Within r2SCAN+D4, Al3NPAs [P3m1] is found to have a cell volume of 209.2 Å³ and a number of formula units Z of 2.